First-principles data

At the derived from HSE06, and from the study of self-trapping (r2SCAN+rVV10, with the carrier's self-interaction removed), with any spin-orbit correction level, K8Na2In2OS7 (space group P1) shows a computed bandgap with any SOC correction, minus the depth of the hole polaron level of 1.92 eV.
According to derived from HSE06, and from the study of self-trapping (r2SCAN, with the carrier's self-interaction removed), with any spin-orbit correction, Mg$_{3}$MoO$_{6}$ (space group R-3) has a computed bandgap with any SOC correction, minus the depth of the hole polaron level of 1.51 eV.
At the derived from HSE06, and from the study of self-trapping (r2SCAN, with the carrier's self-interaction removed), with any spin-orbit correction level, PbCl2-type barium diiodide shows a computed bandgap with any SOC correction, minus the depth of the hole polaron level of 2.17 eV.
According to derived from HSE06, and from the study of self-trapping (r2SCAN, with the carrier's self-interaction removed), with any spin-orbit correction, sodium aluminum dioxide (NaAlO$_{2}$) (space group P4$_{1}$2$_{1}$2) has a computed bandgap with any SOC correction, minus the depth of the hole polaron level of 3.49 eV.